Simulation summary

Compound	Space group	Method	Formation energy from the elements [eV atom⁻¹]
FeMn<sub>2</sub>B<sub>2</sub>	Cmmm	DFT (r2SCAN)	-0.3
Bi<sub>3</sub>La<sub>19</sub>Ba<sub>5</sub>S<sub>29</sub>	P1	DFT (r2SCAN)	-2.3
PbMg5Se4Te2	P3m1	DFT (PBEsol)	-0.9
PaNi<sub>2</sub>Na<sub>2</sub>S<sub>4</sub>	C2/m	DFT (r2SCAN)	-1.3